DFT results

MgEu2Ru2 (P4/mbm) / PBE+U / unit cell volume (10 atoms) 241.1 Å³
titania-II (Pbcn) / HSE06 / unit cell volume (12 atoms) 121.3 Å³ / volume per atom 10.11 Å³
WMo<sub>3</sub>C<sub>4</sub> (P6<sub>3</sub>/mmc) / PET-OMAD-S (machine-learned potential) / cell volume 164.4 Å³ / number of formula units Z 2
Hf<sub>2</sub>Ta<sub>2</sub>CN<sub>3</sub> (P-3m1) / PBEsol / volume of the conventional unit cell 88.08 Å³ / number of atoms in the cell 8
Mg2C3 (Pnnm) / r²SCAN / conventional cell volume 125.3 Å³ / number of atoms in the cell 10
TaPt<sub>6</sub>Al (P4/mmm) / EAM (force field) / cell volume 123.3 Å³ / number of formula units Z 1
La<sub>3</sub>Rh<sub>4</sub>Pb<sub>13</sub> (Pm-3n) / r²SCAN / volume of the conventional unit cell (40 atoms) 1035 Å³ / volume per atom 25.87 Å³
cubic calcium hexafluorozirconate (Fm-3m) / HSE06 / volume of the unit cell 624.4 Å³ / number of formula units Z 4
CsTl<sub>3</sub>Mn<sub>2</sub>Sn<sub>2</sub>Te<sub>8</sub> (P222) / r²SCAN+rVV10 / volume of the unit cell 536.0 Å³ / number of formula units Z 1
Ba<sub>3</sub>SrTa<sub>2</sub>O<sub>9</sub> (P6<sub>3</sub>/m) / r²SCAN / unit cell volume (Z = 2) 495.7 Å³
BaGe7As3P9 (P1) / r²SCAN / conventional cell volume (Z = 1) 449.7 Å³
Ba<sub>8</sub>Au<sub>4</sub>AsP<sub>3</sub> (Pm-3m) / r²SCAN+rVV10 / unit-cell volume 483.5 Å³ / number of formula units Z 1
WPtAu (I4mm) / r²SCAN+rVV10 / unit-cell volume (Z = 2) 94.92 Å³
Zn4Si (I-42m) / HSE06 / unit cell volume 176.6 Å³ / number of atoms in the cell 10
ordered In<sub>1.5</sub>Ga<sub>0.5</sub>O<sub>3</sub> (R3) / PET-OMat-S (machine-learned potential) / unit-cell volume (hexagonal axes) 372.4 Å³ / number of atoms in the cell 30 / volume per atom 12.41 Å³
K2MnBr6 (P21/c) / r²SCAN+U+rVV10 / conventional cell volume (18 atoms) 525.2 Å³ / volume per atom 29.18 Å³
IrGa (P6<sub>3</sub>/mmc) / HSE06 / conventional cell volume 63.07 Å³ / number of formula units Z 2
Ti<sub>8</sub>FeCu<sub>3</sub> (P4/mmm) / r²SCAN / volume of the conventional unit cell 179.2 Å³ / number of atoms in the cell 12
Bi<sub>16</sub>Ge<sub>2</sub>Si<sub>10</sub>O<sub>47</sub>(O<sub>2</sub>) (P1) / HSEsol / cell volume V (Z = 1) 1096 Å³
CsPuMo<sub>2</sub>O<sub>8</sub> (P-3m1) / r²SCAN+U / unit-cell volume 265.0 Å³ / number of formula units Z 1 / volume per atom 22.08 Å³
niobia (Nb<sub>2</sub>O<sub>5</sub>) (I4/mmm) / PBE / unit-cell volume (Z = 2) 267.6 Å³
CsKRb<sub>2</sub>Mg<sub>4</sub>P<sub>4</sub> (I4mm) / PBEsol / unit-cell volume 632.5 Å³ / number of formula units Z 2
Y<sub>2</sub>PbSi (Amm2) / MS1 / unit cell volume 203.3 Å³ / number of formula units Z 2
YBi2WO8 (Cmmm) / r²SCAN / unit cell volume 349.0 Å³ / number of atoms in the cell 24
Nd<sub>5</sub>Ge<sub>3</sub>O (P6<sub>3</sub>/mcm) / r²SCAN / volume of the unit cell (18 atoms) 437.8 Å³
CsRbGeBr3Cl (I4mm) / HSE06 / cell volume V (Z = 2) 530.3 Å³
Zn2SO (P-4m2) / PET-OMAD-S+D3(BJ) (machine-learned potential) / unit cell volume (4 atoms) 59.13 Å³
spinel zinc gallate (Fd-3m) / r²SCAN / volume of the conventional unit cell 577.4 Å³ / number of formula units Z 8
VSi (F-43m) / r²SCAN / unit cell volume 171.5 Å³ / number of formula units Z 4
FePTe (P2<sub>1</sub>/c) / r²SCAN / cell volume V 198.9 Å³ / number of formula units Z 4
cubic cadmium selenide (F-43m) / bond-order (force field) / volume of the unit cell (Z = 4) 220.7 Å³
BaCoInO<sub>4</sub> (P1) / r²SCAN+U / unit-cell volume (21 atoms) 281.2 Å³